Calculated properties

Crystal, Space group, Case, Method, Remark, Result
amorphous Si63Mg37 oxynitride with 30% N, -, -, r²SCAN+rVV10, a learned potential made the glass; this method failed its lab check; its conductivities tend to be low, Allen-Feldman thermal conductivity at 300 K 1.11 W/m-K; heat diffusivity at 300 K 0.511 mm²/s
SbTeSe, C2/m, at 300 K, r²SCAN+rVV10, -, median group velocity of heat-carrying phonons along the direction of highest thermal conductivity 1.4 km/s; κ-weighted median phonon lifetime for transport along the most conductive direction 7.8 ps
ZnPtSrGe2, I-4m2, -, r2SCAN meta-GGA, -, "resistivity × MFP, worst axis 16.0 ×10⁻¹⁶ Ω m²"
ferroelectric TaLiO3, -, point defect V_Li, r²SCAN with HSE06 band edges, further charges may be stable, ZPL position for electron capture by a center of charge 0 4.43 eV; Franck–Condon shift for electron capture at charge 0 1.43 eV; average phonon energy ⟨ħω⟩ for electron trapping at a defect of charge 0 53 meV; lower-bound estimate of the Huang–Rhys parameter S for electron trapping in charge state 0 27.1; classical CC-diagram barrier to nonradiative electron trapping by a defect of charge 0 1.56 eV; peak photon energy emitted if electron capture by the 0 charge state is radiative 3.00 eV